1. cubic MnCoIrGe (#216): GGA-PBEsol conductivity spin polarization (σ_maj − σ_min)/(σ_maj + σ_min) 100 %